{"compound": "Ag3FeF8 (100) surface", "space_group": "P1", "system": "F termination above 3 F, from the bulk band edges", "method": "DFT-r2SCAN", "CBM depth below vacuum [eV]": 8.01}
{"compound": "cubic BaTiO3", "space_group": "Pm-3m", "system": "(110) surface, ending in half a plane of O over BaTiO, from the bulk band edges", "method": "DFT-r2SCAN", "CBM depth below vacuum [eV]": 4.03, "expt.": "BaTiO3 (phase not stated): surface electron affinity = 3.82 eV (conduction band minimum relative to vacuum)"}
{"compound": "CsRb2LaF6", "space_group": "C2/m", "system": "(010) surface, 14.0 Å film", "method": "DFT-PBEsol", "CBM depth below vacuum [eV]": 1.58}
{"compound": "C12H16CaK2N12O16", "space_group": "C2/m", "system": "(22-1) surface, ending in HO (out of HON) over H (out of C2H2ON), CN (out of CHN), HO2, half a plane of K2C2, HON, H (out of CHN), C2HON (out of C2H2ON), N (out of HON) and CHON, from the bulk band edges", "method": "DFT-HSE06", "CBM depth below vacuum [eV]": 1.22}
{"compound": "MgZn2F6 (110) surface", "space_group": "P42/mnm", "system": "3 F termination above Mg2Zn4F6, from the bulk band edges", "method": "DFT-HSE06", "CBM depth below vacuum [eV]": 3.55}
{"compound": "Sr2AgIrO6 (010) surface", "space_group": "P-1", "system": "O termination above O and O, from the bulk band edges", "method": "DFT-HSE06", "CBM depth below vacuum [eV]": 4.67}
{"compound": "RbKSe5", "space_group": "Cm", "system": "(010) surface, 8.4 Å film", "method": "DFT-HSE06", "CBM depth below vacuum [eV]": 2.88}
{"compound": "BaAu2O4 (001) surface", "space_group": "I41/a", "system": "half a layer of Au termination above 2 O, from the bulk band edges", "method": "DFT-HSE06", "CBM depth below vacuum [eV]": 3.40}
{"compound": "BiRuSbO6 (10-10) surface", "space_group": "P-31c", "system": "half a layer of Bi2O4 termination above RuSb, from the bulk band edges", "method": "DFT-r2SCAN", "CBM depth below vacuum [eV]": 4.69}
{"compound": "ordered InAs0.5P0.5 (101) surface", "space_group": "I-42d", "system": "half a layer of As termination above In, from the bulk band edges", "method": "r2SCAN+rVV10", "CBM depth below vacuum [eV]": 4.23}
{"compound": "magnesium selenide (MgSe)", "space_group": "R3m", "system": "(01-12) slab, half a layer of Mg termination above Se, from the bulk band edges", "method": "r2SCAN+rVV10", "CBM depth below vacuum [eV]": 4.01}
{"compound": "NaGdO2", "space_group": "I41/amd", "system": "(101) surface, ending in Na over O, from the bulk band edges", "method": "DFT-HSE06", "CBM depth below vacuum [eV]": 0.09}